hybrid DFT (HSE06) run on ordered Hf0.75Ti0.25O2 [I-42m], O-site vacancy, 8i position, fractional coordinates 0.21, 0.21, 0.16 finished: transition level above valence band (+2/0) = 4.32 eV, transition level below conduction band (+2/0) = 0.84 eV, transition level above valence band (0/-1) = 4.32 eV, transition level below conduction band (0/-1) = 0.84 eV
r2SCAN+rVV10 run on C16H15ClN2O [P-1] finished: energy above hull = 227 meV/atom, cohesive energy = 5.00 eV/atom, density = 1.40 g/cm³
r2SCAN with spin–orbit coupling run on Tl2SnO3 [Pnma] finished: undoped Seebeck coefficient (900 K) = -351 μV/K
DFT (PBEsol) run on O6Sn2Zr [P-31m] (remark: without LO-TO splitting) finished: highest zone-center phonon frequency = 697 cm⁻¹
DFT (r2SCAN) run on GaKNa2O3 [Pnma], calculated at 300 K finished: cubic forces at classical thermal displacements percent of harmonic = 21, four phonon percent of heat carrying phonons scattering = 20, tunnelling percent of conductivity = 36
PBEsol+U run on F4V [P21/c] finished: strongest infrared line = 454 cm-1, strongest infrared line's intensity = 590 km/mol, total infrared intensity = 2316 km/mol, highest polar longitudinal frequency = 859 cm-1
DFT (r2SCAN) run on CaCr2O8Sr [I-4m2] finished: bulk modulus = 72 GPa
DFT-LDA run on NaHg2GaS4 [P1] (remark: doubtful: it includes the strain energy of another functional's geometry) finished: formation energy = -0.62 eV per atom
hybrid DFT (HSE06) run on Ga4TeSeS2, sheet (remark: doubtful) finished: electron affinity = 3.65 eV
r2SCAN+rVV10 with HSE06 band edges run on NbP(001) on a hexagonal GaN(10-10) substrate (remark: this method failed a lab check: a barrier's change between two metals on one substrate) finished: electron barrier = 1.17 eV, hole barrier = 2.03 eV
PET-OMat-S (machine-learned potential) run on wurtzite BeTe, at 4 gigapascals finished: lowest optical phonon at the zone centre (negative if imaginary) = 60.79 cm⁻¹, mean lattice thermal conductivity at 300 K = 73.12 W/(m K), lattice thermal conductivity across the c axis at 300 K = 75.23 W/(m K), lattice thermal conductivity along the c axis at 300 K = 68.89 W/(m K), mean lattice thermal conductivity at 300 K with a single isotope of each element = 122.2 W/(m K)
DFT (r2SCAN) run on AcAlF6 [R-3m] finished: field gradient Vzz (F) = -6.29 ×10²¹ V/m², field gradient's asymmetry (F) = 0.93